Computed values

When cubic I8Na6Sn (Fm-3m) is calculated with r²SCAN+rVV10, the energy above hull is 2 meV/atom, the cohesive energy is 2.74 eV/atom, the density is 4.05 g/cm³ and the formation energy with spin-orbit coupling is -1.264 eV/atom.

We ran r2SCAN on tetragonal CuFSeSn (P4/nmm) and found that its energy above hull is 111 meV/atom, its cohesive energy is 3.62 eV/atom, its density is 6.58 g/cm³ and its formation energy with spin-orbit coupling is -0.973 eV/atom.

We ran r²SCAN+U+rVV10 on trigonal Cl6CrCsSr (P312) and found that its energy above hull is 92 meV/atom and its density is 2.64 g/cm³.

When CeMo2O8 (P-3m1) is calculated with r²SCAN+rVV10, the energy above hull is 52 meV/atom, the cohesive energy is 6.06 eV/atom and the density is 4.62 g/cm³.

We ran r2SCAN on cubic ordered Mg0.125Zn0.875Se (F-43m) and found that its energy above hull is 9 meV/atom, its cohesive energy is 2.93 eV/atom and its density is 4.99 g/cm³.

We ran r²SCAN+U on cubic MnO6Ra2W (Fm-3m) and found that its energy above hull is 0.0 meV/atom and its density is 9.02 g/cm³.

When CHF2KO4S2 (P21/c) is calculated with r²SCAN+rVV10, the energy above hull is 287 meV/atom, the cohesive energy is 4.09 eV/atom and the density is 2.44 g/cm³.

We ran r2SCAN on triclinic Ca2Cu2GaLaO7 (P1) and found that its energy above hull is 39 meV/atom, its cohesive energy is 5.32 eV/atom and its density is 5.31 g/cm³.

Measurements on FeO4P (P21/c) find a density of 3.049 g/cm³ (γ, crystal structure). When monoclinic FeO4P is calculated with r²SCAN+U, the energy above hull is 11 meV/atom and the density is 3.01 g/cm³.

When orthorhombic AgBaNpSe3 (Cmcm) is calculated with r²SCAN+rVV10, the energy above hull is 0.0 meV/atom, the cohesive energy is 4.74 eV/atom, the density is 7.19 g/cm³ and the formation energy with spin-orbit coupling is -1.637 eV/atom.

When orthorhombic Fr2PdSe2 (Immm) is calculated with r²SCAN+rVV10, the energy above hull is 0.0 meV/atom, the density is 7.14 g/cm³ and the formation energy with spin-orbit coupling is -1.017 eV/atom.

When triclinic C7H5Cl5OTi (P-1) is calculated with r²SCAN+rVV10, the energy above hull is 150 meV/atom, the cohesive energy is 4.85 eV/atom and the density is 1.92 g/cm³.